Simulation summary

When V2CN (space group P63/mmc) is calculated with r2SCAN, the volume of the conventional unit cell (8 atoms) is 70.64 Å³.
We ran LDA on InBPAs (space group R3m) and found that its volume of the unit cell (hexagonal axes) is 227.5 Å³ and its number of atoms in the cell is 12.
We ran r2SCAN on cubic SrSi2 and found that its volume of the conventional unit cell (12 atoms) is 279.6 Å³ and its volume per atom is 23.30 Å³.
We ran PBEsol on Hf2ZrTcO (space group P4/mmm) and found that its cell volume V is 79.15 Å³ and its number of formula units Z is 1.
We ran r2SCAN on Ge13SiC2 (space group Cm) and found that its unit cell volume is 625.8 Å³ and its number of formula units Z is 2.
We ran r²SCAN+rVV10 on GaS2 (space group Ima2) and found that its conventional cell volume (144 atoms) is 3253 Å³.
When Nb3VC2P2 (space group P3m1) is calculated with r2SCAN, the unit cell volume is 104.1 Å³, the number of atoms in the cell is 8 and the volume per atom is 13.01 Å³.
When GaAlP2 (space group R3m) is calculated with r2SCAN, the volume of the conventional unit cell (hexagonal axes) is 244.4 Å³ and the number of formula units Z is 3.
When Ca2MgMoO6 (space group P21/c) is calculated with r2SCAN, the cell volume (Z = 2) is 229.8 Å³ and the volume per atom is 11.49 Å³.
When Sr6Al2O (space group Fm-3m) is calculated with MACE-MPA-0 (machine-learned potential), the cell volume V (Z = 4) is 1171 Å³.
We ran PBEsol on ZrV2C (space group Cmcm) and found that its conventional cell volume is 200.6 Å³ and its number of atoms in the cell is 16.
When TiAlV2Pd12 (space group I4/mmm) is calculated with MACE-MPA-0 (machine-learned potential), the cell volume (32 atoms) is 479.9 Å³.
When Y4PAsBi2 (space group P2/m) is calculated with PET-OMat-S (machine-learned potential), the conventional cell volume is 219.8 Å³ and the number of formula units Z is 1.
We ran PBEsol on Ga5Al3P6As2 (space group Cm) and found that its cell volume V (32 atoms) is 666.1 Å³.
When fcc Pt is calculated with r2SCAN, the unit-cell volume (4 atoms) is 61.16 Å³.
We ran r²SCAN+D3(BJ) on MnIrO4 (space group P21) (remark: doubtful) and found that its volume of the conventional unit cell is 134.5 Å³, its number of formula units Z is 2 and its volume per atom is 11.21 Å³.
We ran r2SCAN on SrCuGe3 (space group I4mm) and found that its volume of the unit cell is 199.6 Å³, its number of formula units Z is 2 and its volume per atom is 19.96 Å³.
When Zr6NO2 (space group Pnnm) is calculated with PBEsol, the unit-cell volume is 280.5 Å³ and the number of atoms in the cell is 18.
We ran r2SCAN on Ba3Sr2Ca4 (space group C2/m) and found that its volume of the unit cell is 964.6 Å³ and its number of atoms in the cell is 18.
When LiSr4Nb3O12 (space group Im-3m) is calculated with HSE06, the cell volume V is 517.7 Å³, the number of formula units Z is 2 and the volume per atom is 12.94 Å³.
We ran r2SCAN on Ca2Ac (space group P-3m1) and found that its cell volume V (Z = 1) is 131.5 Å³ and its volume per atom is 43.84 Å³.
We ran r²SCAN+rVV10 on Ba3Hf3As5P (space group Cm) and found that its cell volume V (24 atoms) is 621.9 Å³.
We ran r2SCAN on RhCo4Ga5 (space group P4/mmm) (remark: doubtful) and found that its unit cell volume (10 atoms) is 120.1 Å³.
We ran r²SCAN+rVV10 on Rb2Hg3Se4 (space group Cm) and found that its conventional cell volume is 536.6 Å³ and its number of atoms in the cell is 18.
We ran PET-OMat-S (machine-learned potential) on Ca6Te2S3Se (space group C2) and found that its volume of the unit cell is 647.5 Å³ and its number of formula units Z is 2.
When CaZn2GaAl (space group F222) is calculated with WC, the volume of the conventional unit cell (Z = 4) is 373.1 Å³ and the volume per atom is 18.66 Å³.
When Zr2Fe (space group I4/mcm) is calculated with r2SCAN, the unit cell volume is 228.1 Å³ and the number of atoms in the cell is 12.
We ran WC on ZrRuCoGa (space group F-43m) and found that its unit cell volume is 229.5 Å³ and its number of formula units Z is 4.
We ran r2SCAN on LiCa4La6V6O26 (space group P-3) and found that its unit cell volume (43 atoms) is 611.9 Å³ and its volume per atom is 14.23 Å³.
When VZn (space group P4/nmm) is calculated with r2SCAN, the volume of the conventional unit cell is 56.16 Å³ and the number of formula units Z is 2.
We ran r2SCAN on YPtAs (space group P63/mmc) and found that its volume of the unit cell is 242.3 Å³, its number of atoms in the cell is 12 and its volume per atom is 20.19 Å³.
We ran MACE-MPA-0 (machine-learned potential) on ScHf2Fe9 (space group R-3m) and found that its unit cell volume (hexagonal axes, Z = 3) is 501.4 Å³.